| Compound | Symmetry | Functional | Remark | Total spin moment per formula unit [μB] |
|---|---|---|---|---|
| KLaMnO3 | C2/m | r2SCAN | - | 0.00 |
| ScCdBi | P4/nmm | rev-vdW-DF2 | - | 0.00 |
| Mo3CrN4 | R-3m | LDA | doubtful; another spin order may be lower | 2.42 |
| Fe4Co3Ga | R-3m | PBE | - | 14.4 |
| Ca2Ni9Ga | Cmmm | r2SCAN | - | 3.23 |
| Co2Pt5Ni3 | C2/m | r2SCAN-L | another spin order may be lower | 7.98 |
| SrY2Te4 | R-3m | r2SCAN+rVV10 | - | 0.00 |
| Ni3Cu2 | R-3m | PBEsol | other calculations of this phase find no net moment | 1.47 |
| GdScTe2 | R-3m | PBE | another spin order may be lower | 6.72 |
| NaMn3O6 | C2/m | PBE | - | 8.0 |
| Zr3Ni3Sb4 | I-43d | r2SCAN+rVV10 | - | 0.00 |
| PaZrCo | P4/mbm | r2SCAN | - | 0.00 |
| PoOBr2 | P21/m | r2SCAN+rVV10 | - | 0.00 |
| Mg2GeSiN4 | Pmn21 | r2SCAN | - | 0.00 |
| K2Co4Zn2O7 | P42/mnm | r2SCAN | - | 0.00 |
| Sr4FeRh2O9 | P321 | r2SCAN+U | - | 2.00 |
| IrCu | P-3m1 | r2SCAN | - | 0.00 |
| CsFeS2 | I-42d | PBE | - | 0.00 |
| Fe2Co2Ni | I4mm | r2SCAN+rVV10 | another spin order may be lower | 9.98 |
| Cs2MoBr6 | Fm-3m | r2SCAN+U | the magnetic order is undecided | 2.00 |
| HfCrN2 | P-6m2 | PBE | another spin order may be lower | 1.79 |
| VB2O4 | C2/c | HSE06 | - | 0.00 |
| KInP2 | P212121 | HSE06 | - | 0.00 |
| Zn8Sc15RhO32 | R-3m | HSE06 | - | 0.00 |